DFT results

LuNaSi (space group F-43m, No. 216)
functional: r2SCAN
volume of the unit cell: 306.4 Å³
number of atoms in the cell: 12
volume per atom: 25.53 Å³